Calculated properties

r2SCAN with HSE06 band edges gives N on O's site in BaSi4O9 [P-6c2] (site 6k at 0.4 0.26 0.25, in the growth that favours it most) a ΔH_f (E_F = E_VBM + E_g/2) of 1.47 eV.

r2SCAN+rVV10 gives barium strontium magnesium antimonide (BaSrMgSb2) [Cmc2_1, No. 36] an energy above hull (E_hull) of 0.0 meV per atom, an energy of cohesion of 3.48 eV atom⁻¹, a crystal density of 4.63 g/cm³ and a DFT+SOC formation energy of -1.169 eV atom⁻¹.

r2SCAN+rVV10 predicts that chalcopyrite AlLiTe2 has a vibrational free energy at 50 K of 35 meV per atom, a vibrational free energy at 100 K of 30 meV per atom, a vibrational free energy at 200 K of 9 meV per atom, a vibrational free energy at 298 K of -22 meV per atom, a vibrational free energy at 600 K of -159 meV per atom and a vibrational free energy at 1000 K of -398 meV per atom.

DFT-r2SCAN predicts that the La-Co-Al compound LaCoAl4 [Pmma, No. 51] has a L* value of 80, a colour parameter a* of -1, a CIE 1976 b* coordinate of 3 and a chroma C* of 3.

DFT-r2SCAN predicts that the Ca(Mn) defect in Mn-Sn compound MnSn2 [I4/mcm, No. 140] (25% Ca) has a density of states within about 0.4 eV of the Fermi energy of 0.521 states/eV per atom, a spin polarization near the Fermi level of -21.34 %, a M_tot per cell of 8.238 Bohr magnetons and a maximum site-projected spin moment of 3.816 Bohr magnetons.

dielectric-dependent PBE0 gives amorphous Ti0.8Nd0.2O1.9 on GaN (remark: a learned potential made the glass; 4f levels left out) a calculated gate dielectric bandgap of 4.770 eV.

DD-PBE0 gives cesium iodide (CsI) [P6_3/mmc, No. 194] a calculated direct band gap of 6.422 eV. In experiments on CsI (Pm-3m), the band gap is 6.4 eV (host lattice of activated phosphor).

r2SCAN+rVV10 shifted to the HSE06 gap predicts that Gd2PoS2 [P-3m1, No. 164] has a RI (long-wavelength limit) of 2.74, an optical dielectric constant of 7.53, a refractive index at 589 nm of 3.03, a Δn (long-wavelength limit) of 0.006, a birefringence at 589 nm of 0.028 and a threshold energy for direct absorption of 1 per micrometer of 2.62 eV.

r2SCAN+U+rVV10 predicts that strontium manganese chloride (SrMnCl6) [C2/c, No. 15] has an energy above hull (E_hull) of 11 meV per atom and a crystal density of 3.04 g/cm³.

DFT-PBEsol gives tantalum gallium carbide (Ta4GaC4) [I4/m, No. 87] a magnetization M of 0.00 μB/atom.

r2SCAN+rVV10 predicts that InPS4 [C2/m] has an energy above hull (E_hull) of 13 meV per atom, an energy of cohesion of 3.56 eV atom⁻¹ and a crystal density of 3.33 g/cm³. In experiments on InPS4 (tetragonal, I-4), the density is 3.177 g/cm³ (calculated from X-ray cell).

DFT-r2SCAN gives potassium calcium cerium oxide (K2CaCeO4) [P2/m, No. 10] a hole mass along an axis tilted 14° from [10−1] of 1.3 m_e, a hole effective mass along the b axis of 5.1 m_e and a hole mass along an axis tilted 10° from [101] of 8.2 m_e.

r2SCAN+U gives ZnFeTiP3O12 [R3c, No. 161] a bulk-to-shear modulus ratio of 2.56, a v_l of 8.00 km/s, a transverse elastic wave velocity v_t of 4.05 km/s, an average sound speed v_avg of 4.54 km/s, a Debye temperature of 590 K and a minimal lattice thermal conductivity (k_min) of 1.7 W/m·K.

DFT-r2SCAN gives Ti6Si2B [P-62m] an ω_p of 3.0 eV, a ⟨v_F²⟩^(1/2) of 0.32 ×10⁶ m/s, a sum of the spin-up and spin-down DOS at the Fermi energy of 0.49 per eV per atom, an electron-phonon coupling parameter λ_ep of 0.20, an electron-phonon coupling parameter for transport of 0.24 and a phonon energy ħω where cumulative λ_tr(ω) reaches λ_tr/2 of 28 meV.

r2SCAN+rVV10 predicts that chromium titanium tungsten oxide (Cr3Ti2WO16) [P-1, No. 2] has a magnetization M of 0.00 μB/atom.

r2SCAN+rVV10 predicts that yttrium tin sulfide (Y4SnS2) [Cmcm, No. 63] has an electronic density of states N(E_F) with SO coupling of 0.71 per eV per atom.

DFT-r2SCAN predicts that MgBa2SeO6 [Fm-3m, No. 225] (at 300 K) has a phonon thermal conductivity of 9.0 W/m·K, a κ_L (isotopically pure) of 9.1 W/m·K, a lattice thermal conductivity including grain-boundary scattering (100 nm grains) of 5.2 W/m·K, a lattice contribution to the thermal diffusivity of 3.4 mm²/s, a C_V per unit volume of 2.62 MJ/(m³ K) and an anharmonic linewidth/frequency (heat-capacity-weighted, %) of 2.2.

DFT-r2SCAN predicts that RbLiSiF6 [P312] has an electric field gradient V_zz at Rb of -7.53 ×10²¹ V/m², an EFG asymmetry (Rb) of 0.00, a magnitude of the Rb quadrupole coupling constant of 24.3 MHz, a frequency of the uppermost Rb NQR line of 12.2 MHz, an electric field gradient V_zz at Li of 0.045 ×10²¹ V/m² and an EFG asymmetry (Li) of 0.00.

DFT-HSE06 gives yttrium zirconium phosphide (YZrP2) [C2/m, No. 12] a calculated bandgap energy of 0.00 eV.

DFT-r2SCAN gives Sn7PbSr8K8HBr2Cl36F [P1, No. 1] a crystal density of 3.32 g/cm³, an energy above the lowest-energy combination of other phases of 37 meV per atom and an energy of cohesion of 3.60 eV atom⁻¹.

r2SCAN+rVV10 gives amorphous Y55Hf20Zr20Si5 oxide (remark: a learned potential made the glass; this method failed its lab check; its conductivities tend to be low) a thermal conductivity (Allen-Feldman, 600 K) of 1.01 W/m·K.

r2SCAN+rVV10 predicts that Hg3Te2I2 [C2/c] has an average net Bader charge per Hg atom of 0.27 e, an average net Bader charge per Te atom of 0.06 e and an average net Bader charge per I atom of -0.47 e.

r2SCAN+U, scaled to measurement predicts that calcium cadmium zinc fluoride (CaCdZn2F8) [I-4, No. 82] has a Mn²⁺ emission energy (r2SCAN+U) of 2.16 eV.

r2SCAN+D3(BJ) predicts that ScSeF [C2/m, No. 12] (remark: doubtful) has a conduction-band effective mass of 1.00 m_e.

PBEsol+SOC predicts that gadolinium tantalum oxide (Gd6TaO12) [R-3, No. 148] has a density of states within about 0.4 eV of the Fermi energy of 0.264 states/eV per atom, a maximum site-projected spin moment of 6.694 Bohr magnetons and a largest magnitude of the atomic orbital moment μ_L of 0.007 Bohr magnetons.

r2SCAN+U gives Mn3P2O8 [P2_1/c, No. 14] a shortest P–O bond length of 1.53 angstrom and a shortest Mn–O bond length of 2.10 angstrom.

the study of doping limits (r2SCAN+rVV10, against HSE06's band edges) gives Ga4SbAsP2 [I-4] an n-type doping limit below the conduction band minimum of -0.17 eV and a p-type Fermi level limit above E_v of -0.76 eV.

DFT-r2SCAN predicts that the Zr-Nb-Sn compound ZrNbSn [I4/mmm, No. 139] has a volume per atom of 21.2 Å³/atom.

DFT-r2SCAN gives Sc2ZrRh [Imm2] a stiffness coefficient c44 of 50.9 GPa, a stiffness coefficient c55 of 62.7 GPa and a stiffness coefficient c66 of 47.2 GPa.

DFT-r2SCAN gives rutile ZnF2 [P4_2/mnm, No. 136] a crystal density of 4.96 g/cm³, an energy above the lowest-energy combination of other phases of -2559 meV per atom and an energy of cohesion of 3.67 eV atom⁻¹. Measurements on it find a density of 4.95 g/cm³ (rutile, 296 K, X-ray density) and a cohesive energy of 3.63 eV per atom (heats of formation).

r2SCAN+U predicts that titanium tantalum oxide (TiTa3O6) [R-3, No. 148] has a frequency of the most intense IR-active phonon of 650 1/cm, an I_IR of the strongest band of 5179 km/mol, an IR intensity summed over all modes of 14500 km/mol and a maximum polar LO phonon wavenumber of 752 1/cm.

r2SCAN-L gives Ca4MgSe5 [R-3m] (remark: doubtful: it includes the strain energy of another functional's geometry) an enthalpy of formation of -2.03 eV atom⁻¹.